Computed values

1. 1T-NiTe₂ in #164, (0001) slab, slab: large: r2SCAN meta-GGA (r2SCAN) adsorption energy for *O 1.90 eV, OOH adsorption energy using the regularized-restored SCAN (r²SCAN) functional 4.35 eV, r2SCAN adsorption energy of O relative to that of OOH -2.45 eV